First-principles data

DFT-PBE gives the (001) surface of KF (space group Fm-3m) (16.0 Å film) (remark: doubtful: it includes the strain energy of another functional's geometry) a γ_surf of 0.15 J/m².
DFT-PBE gives tetragonal Ti3Ta2Al15 (space group I4/mmm) a mean atomic volume of 15.9 Å3/atom.
DFT-HSE06 predicts that tetragonal TlAuF4 (space group I4/mcm) has a calculated Eg^dir of 2.67 eV.
DFT-PBEsol predicts that trigonal InAlN2 (space group P3m1) (+1% biaxial strain parallel to (0001), zero out-of-plane strain) (remark: doubtful) has a static dielectric constant ε0 of 11.2.